DFT results

crystal  space group  functional  remark  result
indium tin sulfide InSn2S4  Cmmm  r2SCAN  -  bulk modulus 53 GPa
Ca2Pt3AuZn4 intermetallic  P-4m2  r2SCAN  -  electrons per atom (filled shells, Pt 5d) 9.4; band centre from the Fermi level (filled shells, Pt 5d) -3.22 eV; electrons per atom (filled shells, Au 5d) 9.7; band centre from the Fermi level (filled shells, Au 5d) -5.10 eV; electrons per atom (filled shells, Zn 3d) 10; band centre from the Fermi level (filled shells, Zn 3d) -7.42 eV
MoMnCo2  P4/mmm  r2SCAN  -  volume 12.8 Å³/atom
cerium praseodymium nitride CePr3N4  Cmmm  r2SCAN  -  nearest neighbours (Ce–N) 2.51 Å; nearest neighbours (Pr–N) 2.58 Å
SrRh3Sn2 intermetallic  P6/mmm  r2SCAN  -  resistivity times mean free path along worst axis 45.4 ×10⁻¹⁶ Ω m²
NiGeO3  R3c  r2SCAN+U  -  formation energy -1.60 eV/atom
Na2UTiO6  R3  r2SCAN  -  nearest neighbours (Ti–O) 1.92 Å; nearest neighbours (U–O) 2.06 Å; nearest neighbours (Na–O) 2.31 Å
calcium nickel germanide Ca7Ni4Ge13  P4/m  r2SCAN  -  electrons per atom (filled shells, Ni 3d) 8.9; band centre from the Fermi level (filled shells, Ni 3d) -2.20 eV; electrons per atom (filled shells, Ge 4s) 1.6; band centre from the Fermi level (filled shells, Ge 4s) -8.43 eV; electrons per atom (filled shells, Ge 4p) 3.1; band centre from the Fermi level (filled shells, Ge 4p) -2.76 eV
Ag2In2Te3Se  C2  r2SCAN+SOC  The undoped crystal's own electrons and holes change the coefficient by 10 μV/K or more up to 10¹⁸ per cm³ at 600 K and up to 10¹⁹ at 900 K, and the second set's often at heavier doping and lower temperature too. Those values, of which some even have their sign reversed, hang on the gap, and on giving electrons and holes the same relaxation time. r2SCAN usually makes a gap too narrow. HSE06 gives these bands a gap of 0.79 eV  undoped conductivity over relaxation time (best conducting, 300 K) 0.00054 ×10¹⁸ per Ω m s; undoped conductivity over relaxation time (best conducting, 600 K) 0.068 ×10¹⁸ per Ω m s; undoped conductivity over relaxation time (best conducting, 900 K) 0.42 ×10¹⁸ per Ω m s; undoped conductivity over relaxation time (second, 300 K) 0.00044 ×10¹⁸ per Ω m s; undoped conductivity over relaxation time (second, 600 K) 0.058 ×10¹⁸ per Ω m s; undoped conductivity over relaxation time (second, 900 K) 0.36 ×10¹⁸ per Ω m s
barium gallium germanide BaGa4Ge3  P4/mmm  r2SCAN  -  reflectance (450 nm) 64 %; reflectance (550 nm) 61 %; reflectance (633 nm) 65 %; reflectance (650 nm) 66 %
copper iron oxide Cu5FeO8  F-43m  r2SCAN+U  -  site moments (Fe) -3.72 μB
VMn2 intermetallic  C2/m  r2SCAN  doubtful; without LO-TO splitting  highest zone-center phonon frequency 293 cm-1